crystal	symmetry	case	functional	remark	result	lab value
ScKS2	R-3m	at 600 K	r2SCAN meta-GGA	-	lattice thermal conductivity κL 2.9 W/mK; lattice thermal conductivity without isotope scattering 2.9 W/mK; κL at 100 nm grain size 2.5 W/mK; phonon thermal diffusivity 1.6 mm²/s; CV/V 1.76 MJ/(m³ K); anharmonic phonon linewidth as a percentage of phonon frequency (weighted by heat capacity) 3.4	-
CrLa6Ge2S14	P1	at 300 K	r2SCAN meta-GGA	-	a-axis lattice thermal conductivity 1.6 W/mK; lattice thermal conductivity along the b axis 1.4 W/mK; lattice thermal conductivity along the c axis 1.4 W/mK	-
TaEuNaKO5	P4/nmm	at 300 K	r2SCAN meta-GGA	-	lattice thermal conductivity κL 3.1 W/mK; lattice thermal conductivity without isotope scattering 3.1 W/mK; κL at 100 nm grain size 2.2 W/mK; phonon thermal diffusivity 1.4 mm²/s; CV/V 2.28 MJ/(m³ K); anharmonic phonon linewidth as a percentage of phonon frequency (weighted by heat capacity) 3.6	-
MoCrGaO6	P42nm	at 300 K	r2SCAN+U	-	a-axis lattice thermal conductivity 9.1 W/mK; lattice thermal conductivity along the b axis 9.1 W/mK; lattice thermal conductivity along the c axis 7.8 W/mK	-
ordered Ga0.75Al0.25N	Cm	at 600 K	r2SCAN meta-GGA	-	a-axis lattice thermal conductivity 49 W/mK; lattice thermal conductivity along the b axis 64 W/mK; lattice thermal conductivity along the c axis 55 W/mK	-
BiGaPd2Zr2	I-42d	at 300 K	r2SCAN meta-GGA	-	lattice thermal conductivity κL 7.3 W/mK; lattice thermal conductivity without isotope scattering 7.4 W/mK; κL at 100 nm grain size 3.8 W/mK; phonon thermal diffusivity 3.9 mm²/s; CV/V 1.88 MJ/(m³ K); anharmonic phonon linewidth as a percentage of phonon frequency (weighted by heat capacity) 0.56	-
Na2Tm2B2TeO10	P21/c	at 300 K	r2SCAN meta-GGA	-	lattice thermal conductivity κL 3.5 W/mK; lattice thermal conductivity without isotope scattering 3.5 W/mK; κL at 100 nm grain size 2.6 W/mK; phonon thermal diffusivity 1.4 mm²/s; CV/V 2.48 MJ/(m³ K); anharmonic phonon linewidth as a percentage of phonon frequency (weighted by heat capacity) 2.3	-
Sc4N2Se3	C2/m	at 600 K	r2SCAN meta-GGA	-	lattice thermal conductivity κL 2.5 W/mK; lattice thermal conductivity without isotope scattering 2.5 W/mK; κL at 100 nm grain size 2.1 W/mK; phonon thermal diffusivity 1.2 mm²/s; CV/V 2.08 MJ/(m³ K); anharmonic phonon linewidth as a percentage of phonon frequency (weighted by heat capacity) 3.6	-
scheelite-type YbLiF4	-	at 600 K	r2SCAN meta-GGA	-	lattice thermal conductivity κL 2.7 W/mK; lattice thermal conductivity without isotope scattering 2.7 W/mK; κL at 100 nm grain size 2.2 W/mK; phonon thermal diffusivity 0.80 mm²/s; CV/V 3.43 MJ/(m³ K); anharmonic phonon linewidth as a percentage of phonon frequency (weighted by heat capacity) 5.5	-
α-PbO2-type MnF2	-	at 300 K	r2SCAN+U	-	lattice thermal conductivity κL 4.2 W/mK; lattice thermal conductivity without isotope scattering 4.2 W/mK; κL at 100 nm grain size 3.5 W/mK; phonon thermal diffusivity 1.5 mm²/s; CV/V 2.82 MJ/(m³ K); anharmonic phonon linewidth as a percentage of phonon frequency (weighted by heat capacity) 3.5	MnF2 (P42/mnm): thermal conductivity = 7.7 W/(m K) (single crystal, along a, 300 K)
TiMgBi2O6	R3	at 300 K	r2SCAN meta-GGA	-	a-axis lattice thermal conductivity 2.6 W/mK; lattice thermal conductivity along the b axis 2.6 W/mK; lattice thermal conductivity along the c axis 2.4 W/mK	-
perovskite ScSmO3	-	at 600 K	r2SCAN meta-GGA	-	lattice thermal conductivity κL 2.3 W/mK; lattice thermal conductivity without isotope scattering 2.3 W/mK; κL at 100 nm grain size 1.9 W/mK; phonon thermal diffusivity 0.75 mm²/s; CV/V 3.07 MJ/(m³ K); anharmonic phonon linewidth as a percentage of phonon frequency (weighted by heat capacity) 6.0	-
KH2PO4	Fdd2	at 300 K	r2SCAN meta-GGA	-	lattice thermal conductivity κL 1.9 W/mK; lattice thermal conductivity without isotope scattering 1.9 W/mK; CV/V 1.88 MJ/(m³ K)	KH2PO4 (I-42d): thermal conductivity = 1.34 W/(m K) (319 K)
CuRbCl3	C2/c	at 300 K	r2SCAN+rVV10	-	a-axis lattice thermal conductivity 0.55 W/mK; lattice thermal conductivity along the b axis 0.47 W/mK; lattice thermal conductivity along the c axis 0.73 W/mK	-
GaCa6N5	P63/mcm	at 600 K	r2SCAN meta-GGA	-	a-axis lattice thermal conductivity 1.9 W/mK; lattice thermal conductivity along the b axis 1.9 W/mK; lattice thermal conductivity along the c axis 2.1 W/mK	-
kotoite-type Mn3B2O6	-	at 600 K	r2SCAN+U	-	a-axis lattice thermal conductivity 2.5 W/mK; lattice thermal conductivity along the b axis 2.5 W/mK; lattice thermal conductivity along the c axis 2.2 W/mK	-
Co3NiMgO8	R-3m	at 300 K	r2SCAN+U	-	lattice thermal conductivity κL 20 W/mK; lattice thermal conductivity without isotope scattering 21 W/mK; κL at 100 nm grain size 12 W/mK; phonon thermal diffusivity 7.3 mm²/s; CV/V 2.82 MJ/(m³ K); anharmonic phonon linewidth as a percentage of phonon frequency (weighted by heat capacity) 0.93	-
WO2F2	Cmcm	at 600 K	r2SCAN+rVV10	-	a-axis lattice thermal conductivity 4.9 W/mK; lattice thermal conductivity along the b axis 4.8 W/mK; lattice thermal conductivity along the c axis 0.99 W/mK	-
GaAgSeS	I212121	at 300 K	r2SCAN meta-GGA	-	a-axis lattice thermal conductivity 0.60 W/mK; lattice thermal conductivity along the b axis 0.64 W/mK; lattice thermal conductivity along the c axis 0.55 W/mK	-
AlYSe3	Pm	at 300 K	r2SCAN+rVV10	-	a-axis lattice thermal conductivity 0.79 W/mK; lattice thermal conductivity along the b axis 3.2 W/mK; lattice thermal conductivity along the c axis 0.88 W/mK	-
Na2O	Fm-3m	at 300 K	r2SCAN meta-GGA	-	lattice thermal conductivity κL 9.9 W/mK; lattice thermal conductivity without isotope scattering 9.9 W/mK; κL at 100 nm grain size 7.5 W/mK; phonon thermal diffusivity 3.8 mm²/s; CV/V 2.65 MJ/(m³ K); anharmonic phonon linewidth as a percentage of phonon frequency (weighted by heat capacity) 4.6	-
CuGd2KS4	Cmcm	at 600 K	r2SCAN meta-GGA	-	a-axis lattice thermal conductivity 2.0 W/mK; lattice thermal conductivity along the b axis 1.0 W/mK; lattice thermal conductivity along the c axis 1.2 W/mK	-
ordered Hg0.25Cd0.75Te	I-42m	at 300 K	r2SCAN+rVV10	-	lattice thermal conductivity κL 1.2 W/mK; lattice thermal conductivity without isotope scattering 1.2 W/mK; κL at 100 nm grain size 0.80 W/mK; phonon thermal diffusivity 1.1 mm²/s; CV/V 1.17 MJ/(m³ K); anharmonic phonon linewidth as a percentage of phonon frequency (weighted by heat capacity) 4.3	-
MgHgSe2	R3m	at 300 K	r2SCAN+rVV10	-	lattice thermal conductivity κL 1.6 W/mK; lattice thermal conductivity without isotope scattering 1.6 W/mK; κL at 100 nm grain size 1.3 W/mK; phonon thermal diffusivity 1.1 mm²/s; CV/V 1.43 MJ/(m³ K); anharmonic phonon linewidth as a percentage of phonon frequency (weighted by heat capacity) 7.3	-
NbCrS5	P21/m	at 300 K	r2SCAN+rVV10	metallic, and in good metals electrons carry most of the heat; the lattice part leaves out scattering by electrons, so may be too high	a-axis lattice thermal conductivity 3.1 W/mK; lattice thermal conductivity along the b axis 16 W/mK; lattice thermal conductivity along the c axis 5.6 W/mK	-
RhScZnO4	Imma	at 600 K	r2SCAN meta-GGA	-	a-axis lattice thermal conductivity 12 W/mK; lattice thermal conductivity along the b axis 11 W/mK; lattice thermal conductivity along the c axis 9.4 W/mK	-
GdCsP4O12	P21/c	at 300 K	r2SCAN meta-GGA	-	lattice thermal conductivity κL 1.2 W/mK; lattice thermal conductivity without isotope scattering 1.2 W/mK; κL at 100 nm grain size 1.0 W/mK; phonon thermal diffusivity 0.62 mm²/s; CV/V 1.93 MJ/(m³ K); anharmonic phonon linewidth as a percentage of phonon frequency (weighted by heat capacity) 1.8	-
ZnCdSi2As4	I-4	at 300 K	r2SCAN meta-GGA	-	a-axis lattice thermal conductivity 11 W/mK; lattice thermal conductivity along the b axis 11 W/mK; lattice thermal conductivity along the c axis 10 W/mK	-
SnZrO4	Cmmm	at 300 K	r2SCAN meta-GGA	-	a-axis lattice thermal conductivity 24 W/mK; lattice thermal conductivity along the b axis 26 W/mK; lattice thermal conductivity along the c axis 39 W/mK	-
MgCd3O4	Cmmm	at 300 K	r2SCAN meta-GGA	-	lattice thermal conductivity κL 5.4 W/mK; lattice thermal conductivity without isotope scattering 5.4 W/mK; κL at 100 nm grain size 3.2 W/mK; phonon thermal diffusivity 1.8 mm²/s; CV/V 2.94 MJ/(m³ K); anharmonic phonon linewidth as a percentage of phonon frequency (weighted by heat capacity) 5.3	-
NiMgGe2O6	C2/c	at 600 K	r2SCAN+U	-	a-axis lattice thermal conductivity 3.7 W/mK; lattice thermal conductivity along the b axis 3.1 W/mK; lattice thermal conductivity along the c axis 4.9 W/mK	-
delafossite AlCuO2	R-3m	at 300 K	r2SCAN meta-GGA	-	lattice thermal conductivity κL 63 W/mK; lattice thermal conductivity without isotope scattering 64 W/mK; κL at 100 nm grain size 31 W/mK; phonon thermal diffusivity 21 mm²/s; CV/V 2.95 MJ/(m³ K); anharmonic phonon linewidth as a percentage of phonon frequency (weighted by heat capacity) 1.6	thermal conductivity = 3.5 W/(m K) (delafossite, 298 K, bulk material)